Calculated properties

Crystal	Space group	Method	Remark	Result
bismuth magnesium indium oxide BiMg$_2$InO$_6$	#146	r2SCAN	signs depend on the cell's orientation	second-harmonic coefficient (d33) 14.1 pm/V; second-harmonic coefficient (d11) 7.10 pm/V; second-harmonic coefficient (d22) -5.28 pm/V; second-harmonic coefficient (d31) 1.24 pm/V
CuInS$_4$Si	#82	r2SCAN	signs depend on the cell's orientation	second-harmonic coefficient (d31) 43.1 pm/V; second-harmonic coefficient (d14) 10.9 pm/V
S$_4$Se$_2$W$_3$	#187	r2SCAN	signs depend on the cell's orientation	second-harmonic coefficient (d22) 14.8 pm/V
silver aluminum sulfide AgAl$_5$S$_8$	#216	r2SCAN	signs depend on the cell's orientation	second-harmonic coefficient (d14) 3.91 pm/V
19H-silicon carbide	-	r2SCAN	signs depend on the cell's orientation	second-harmonic coefficient (d33) 9.62 pm/V; second-harmonic coefficient (d31) -5.76 pm/V; second-harmonic coefficient (d22) 1.28 pm/V
beta1-F$_6$K$_2$Th	-	r2SCAN	signs depend on the cell's orientation	second-harmonic coefficient (d11) -0.42 pm/V
Y4O4S3	Amm2	r2SCAN	signs depend on the cell's orientation	second-harmonic coefficient (d31) -6.33 pm/V; second-harmonic coefficient (d33) -1.95 pm/V; second-harmonic coefficient (d32) -0.44 pm/V
HfNiGe	F-43m	r2SCAN	signs depend on the cell's orientation	second-harmonic coefficient (d14) -145 pm/V